Computed values

According to HSE06, monoclinic AlWO₄ (space group No. 12) has a theoretical direct band gap of 2.40 eV.

According to LAK, BaZn2AlP3 (space group P42/mmc) has a theoretical direct band gap of 0.25 eV.

At the HSE06 level, hexagonal NaBaNiH₃ (space group No. 194) shows a theoretical direct band gap of 2.40 eV.

According to r²SCAN+rVV10, orthorhombic LiFe₂Cl₆ (space group No. 43) has a theoretical direct band gap of 0.46 eV.

According to HSE06, hexagonal KZn(CO₃)F (space group No. 174) has a theoretical direct band gap of 7.39 eV.

According to r2SCAN, cubic Ca₄Ga₆O₁₃ (space group No. 217) has a theoretical direct band gap of 3.80 eV.

At the r²SCAN+rVV10 level, orthorhombic Sc₂SnF₈ (space group No. 65) shows a theoretical direct band gap of 4.25 eV.

According to PBE, Cs3Ag2Cd3F12 (space group P1) has a theoretical direct band gap of 0.53 eV.

At the HSE06 level, monoclinic CdSb₂S₃I₂ (space group No. 12) shows a theoretical direct band gap of 1.93 eV.

At the HSE06 level, CHF (space group Amm2) shows a theoretical direct band gap of 7.93 eV.

According to HSE06, rhombohedral Cs₂Mg(TeO₃)₂ (space group No. 166) has a theoretical direct band gap of 5.10 eV.

At the HSE06 level, orthorhombic thorium diselenide (space group No. 38) shows a theoretical direct band gap of 0.87 eV.

According to r2SCAN, monoclinic LuRuO₄ (space group No. 15) has a theoretical direct band gap of 1.04 eV.

According to HSE06, monoclinic P₂S₂F₃ (space group No. 8) has a theoretical direct band gap of 4.14 eV.

At the r²SCAN+rVV10 level, tetragonal Rb₆Po₂S (space group No. 139) shows a theoretical direct band gap of 1.84 eV.

According to HSE06+D3, orthorhombic PdSiS₃ (space group No. 51) has a theoretical direct band gap of 2.22 eV, a volumetric mass density of 3.90 g cm⁻³ and an energy relative to the most stable decomposition products of 25 meV atom⁻¹.